Computed values

| Formula | Symmetry | Theory | Result |
|---|---|---|---|
| gamma-LiAlO₂ | - | rigid-ion Morse (force field) | cell volume (16 atoms) 160.3 Å³ |
| WRuAl | P3₁12 | SevenNet-l3i5 (machine-learned potential) | cell volume (9 atoms) 134.2 Å³; volume per atom 14.91 Å³ |
| VW₂Si₃Ge₃ | Cm | DFT (PBEsol) | cell volume (Z = 2) 249.9 Å³ |
| Pt5Li | P4/mmm | PET-OMat-S (machine-learned potential) | cell volume (Z = 1) 90.38 Å³ |